DFT results

Within r2SCAN+rVV10, chlorobenzoic acid (P$\bar{1}$, triclinic) is found to have a 24 component of the elastic stiffness tensor in Voigt notation of 6.1 GPa, a 25 component of the elastic stiffness tensor in Voigt notation of -2.5 GPa, a 26 component of the elastic stiffness tensor in Voigt notation of -2.9 GPa, a 34 component of the elastic stiffness tensor in Voigt notation of 9.0 GPa, a 35 component of the elastic stiffness tensor in Voigt notation of -4.1 GPa and a 36 component of the elastic stiffness tensor in Voigt notation of -7.5 GPa.
Within r2SCAN+U, MgVO2 (R-3m) (at 600 K) is found to have a median heat-carrier MFP of 13 nm, a κ-weighted median phonon speed of 4.5 km s⁻¹ and a median phonon lifetime (heat-carrying modes) of 2.4 ps.
SrMgAu2Al (I-4m2) was studied in DFT-r2SCAN, where its ΔH$_f$ equals -0.68 eV/atom.
SnGa$_2$Si$_3$O$_{11}$ (P1, triclinic) was studied in HSE06+D3(BJ), where its ΔH$_f$ equals -2.32 eV/atom.
Mn$_5$CuO$_{12}$ (C2/m, monoclinic) was studied in r2SCAN+U+rVV10, where its net magnetization equals 0.78 μB/atom.
Within DFT-r2SCAN, SnAs$_2$O$_7$ (P2$_1$/c, monoclinic) is found to have a 11 component of the elastic stiffness tensor in Voigt notation of 94.3 GPa, a 12 component of the elastic stiffness tensor in Voigt notation of 28.7 GPa, a 13 component of the elastic stiffness tensor in Voigt notation of -1.8 GPa, a 22 component of the elastic stiffness tensor in Voigt notation of 73.6 GPa, a 23 component of the elastic stiffness tensor in Voigt notation of 10.0 GPa and a 33 component of the elastic stiffness tensor in Voigt notation of 92.4 GPa.
Within r2SCAN+U, Al$_2$FeCa$_2$Si$_4$BO$_{16}$ (P$\bar{1}$, triclinic) is found to have a 24 component of the elastic stiffness tensor in Voigt notation of 12.5 GPa, a 25 component of the elastic stiffness tensor in Voigt notation of -5.0 GPa, a 26 component of the elastic stiffness tensor in Voigt notation of 5.4 GPa, a 34 component of the elastic stiffness tensor in Voigt notation of 6.2 GPa, a 35 component of the elastic stiffness tensor in Voigt notation of 18.2 GPa and a 36 component of the elastic stiffness tensor in Voigt notation of 4.7 GPa.
Within DFT-r2SCAN, Cs3LiHg2F9 (P-3m1) is found to have a ΔH$_f$ of -2.32 eV/atom.
AlGa4Sb3As2 (R3m) was studied in DFT-r2SCAN, where its theoretical band gap E$_g$ equals 0.00 eV.
Ti$_3$Sn$_2$VP$_6$O$_{24}$ (R3, rhombohedral) was studied in r2SCAN+U, where its ΔE$_{hull}$ equals 6 meV per atom, its theoretical density equals 3.48 g/cm^3 and its formation energy E$_f$ calculated with spin–orbit coupling (SOC) equals -2.618 eV/atom.
IrWTa$_{14}$ (Cmmm, orthorhombic) was studied in DFT-r2SCAN, where its tantalum 5d occupation number per atom equals 4.0, its normalized first moment of the occupied Ta 5d projected density of states about E$_F$ equals -1.90 eV, its tungsten 5d occupation number per atom equals 5.1, its normalized first moment of the occupied W 5d projected density of states about E$_F$ equals -2.05 eV, its iridium 5d occupation number per atom equals 7.8 and its normalized first moment of the occupied Ir 5d projected density of states about E$_F$ equals -3.68 eV.
SnTi$_3$ (Pm$\bar{3}$m, cubic) (-0.8% biaxial strain in the (001) plane) was studied in DFT-PBEsol, where its theoretical band gap E$_g$ equals 0.00 eV.